According to r²SCAN, NaMnO4 (I41/a) has a mass per unit volume of 3.05 g/cm^3 and a cohesive energy of 4.08 eV per atom.

At the r²SCAN level, ScNi₂Si₃ (No. 139) shows a mass per unit volume of 4.86 g/cm^3, an energy relative to the most stable decomposition products of 12 meV/atom, a cohesive energy of 5.23 eV per atom and a DOS at the Fermi level of 0.37 per eV per atom.

At the r²SCAN level, rosiaite-type lead metaantimonate shows a mass per unit volume of 6.85 g/cm^3, an energy relative to the most stable decomposition products of -82 meV/atom and a cohesive energy of 4.32 eV per atom.

At the r2SCAN+rVV10 level, AgTcCl₆ (No. 7) shows a mass per unit volume of 3.78 g/cm^3, a cohesive energy of 3.07 eV per atom and a DOS at the Fermi level of 0.249 per eV per atom.